Computed values

[r2SCAN] Ca₅Te₃SSe (space group Cm) (remark: doubtful): average electron effective mass = 0.39 m₀
[r2SCAN] VCrAlC (space group P3̄m1): d ln M/d ln V = 3.68, bulk modulus = 162 GPa; vs experiment: VCrAlC (MAX 211, P63/mmc): bulk modulus = 219 GPa (anvil cell compression)
[r2SCAN] ordered Hf₀.₂Zr₀.₈C(1 1 0) surface (space group I4/mmm), top layer HfZr₄C₅, then HfZr₄C₅: work function Φ = 4.07 eV
[r2SCAN] SrCo₂GeN (space group Cmcm): mean Bader atomic volume of strontium = 15.8 Å3, mean Bader atomic volume of cobalt = 13.1 Å3, mean Bader atomic volume of germanium = 18.5 Å3, mean Bader atomic volume of nitrogen = 12.9 Å3
[r2SCAN] Mg₃Ag (space group P6₃/mmc): V/N = 19.8 Å³/atom
[r2SCAN+U] CoPd₃O₆ (space group Cmmm): shortest Pd–O distance = 1.95 angstrom, shortest Co–O distance = 2.15 angstrom
[r2SCAN+rVV10] C₁₇H₁₃NO₂ (space group P2₁): average electron effective mass = 2.90 m₀
[GW (G0W0@r2SCAN)] BiTeO₄ (space group C2): calculated band-gap energy = 4.16 eV
[r2SCAN with HSE06 band edges] Cs₃B₆H₁₂Se₄Br (space group P6₃mc), Si_B defect, 6c position, (x, y, z) = (0.44, 0.56, 0.67), μ_i fixed by equilibrium with the crystal's decomposition products: E_form (E_F at midgap) = 2.77 eV
[r2SCAN] Ga₂Al₅ (space group R3̄m): real part of the relative permittivity at 633 nm = -64, Im(ε) at 633 nm = 7.5
[r2SCAN] Ti4Mn3Pt (space group Pmmm): avg. Im ε_inter for λ from 800 to 2500 nm = 37
[r2SCAN] KAc₂(IO₆)(O₂) (space group P2/m): mean Bader atomic volume of potassium = 19.4 Å3, mean Bader atomic volume of actinium = 20.7 Å3, mean Bader atomic volume of iodine = 8.4 Å3, mean Bader atomic volume of oxygen = 13.8 Å3
[r2SCAN+rVV10] CsDyZnTe3 (space group Cmcm), at 300 K: frequency at which the normalised accumulated lattice thermal conductivity for 100 nm crystallites reaches 50% = 36 cm^-1, frequency at which the normalised accumulated lattice thermal conductivity for 100 nm crystallites reaches 90% = 87 cm^-1
[r2SCAN] Y₁₂Ni₅Ga (space group Immm): reflectivity for light of wavelength 450 nm = 51 %, reflectivity for light of wavelength 550 nm = 53 %, reflectivity for light of wavelength 633 nm = 54 %, reflectivity for light of wavelength 650 nm = 55 %
[r2SCAN] Sr3Zn2Si4 (space group C2/m): volume-normalized absorption cross section of a small nanosphere in water (400–700 nm) = 12 μm²/μm³, volume-normalized absorption cross section of a small nanosphere in water (700–1350 nm) = 6.9 μm²/μm³
[r2SCAN] Au (space group Fm-3m), dilute Rh solute (remark: it replaces Au): solution energy referenced to the solute's elemental chemical potential = 0.38 eV, solution enthalpy at the solid solubility limit = 0.38 eV, solute misfit volume = -4.2 Å³ per solute atom, vacancy–solute binding energy at the most strongly binding neighbor site = -0.18 eV